Calculated properties

W2Rh9Ga in P4/mmm, no. 123 / r2SCAN / (ρλ)_max (worst transport axis): 16.2 ×10⁻¹⁶ Ω m²
TiNi7 in P-6m2, no. 187 / r2SCAN / (ρλ)_max (worst transport axis): 10.9 ×10⁻¹⁶ Ω m² / current spin polarisation P: 3 %
Ba3InGaSi2 in Imm2, no. 44 / r2SCAN / (ρλ)_max (worst transport axis): 384 ×10⁻¹⁶ Ω m²
ordered MnNiGe0.5Si0.5 in Pmc2_1, no. 26 / r2SCAN / (ρλ)_max (worst transport axis): 26.7 ×10⁻¹⁶ Ω m² / current spin polarisation P: 75 %
ordered ZrZnIn0.5Ga0.5 in P-6m2, no. 187 / r2SCAN / (ρλ)_max (worst transport axis): 36.3 ×10⁻¹⁶ Ω m²
Ca3Rh7Ga2 in R-3m, no. 166 / r2SCAN / (ρλ)_max (worst transport axis): 46.7 ×10⁻¹⁶ Ω m²
BaRh2P2 in I4/mmm / r2SCAN / (ρλ)_max (worst transport axis): 18.3 ×10⁻¹⁶ Ω m²
FeZr4S8 in C2/m, no. 12 / r2SCAN / (ρλ)_max (worst transport axis): 86.8 ×10⁻¹⁶ Ω m²
GaTi5S8 in Cm, no. 8 / r2SCAN / (ρλ)_max (worst transport axis): 134 ×10⁻¹⁶ Ω m²
Ag2CuTe2S6 in C2/m / r2SCAN / (ρλ)_max (worst transport axis): 91.1 ×10⁻¹⁶ Ω m²
Y6GaAl5 in Cmmm, no. 65 / r2SCAN / (ρλ)_max (worst transport axis): 23.6 ×10⁻¹⁶ Ω m²
BaNbAs in P4/nmm, no. 129 / r2SCAN+rVV10 / (ρλ)_max (worst transport axis): 160 ×10⁻¹⁶ Ω m²